| compound | symmetry | method | result |
|---|---|---|---|
| Ag2Mn2GeS6 | C2/m | r2SCAN | largest sphere-integrated spin magnetic moment 3.66 μB |
| ZrMoMn | Imma, no. 74 | r2SCAN | largest sphere-integrated spin magnetic moment 2.75 μB; energy change from the most favourable altermagnetic order to the most favourable competing order -188 meV per magnetic atom |
| ZnMoF₆ | P-31c, no. 163 | r2SCAN+U | largest sphere-integrated spin magnetic moment 1.13 μB; energy change from the most favourable altermagnetic order to the most favourable competing order -0.4 meV per magnetic atom |
| Mg₃FeO₄ | P2₁/m, no. 11 | r2SCAN+U | largest sphere-integrated spin magnetic moment 3.41 μB |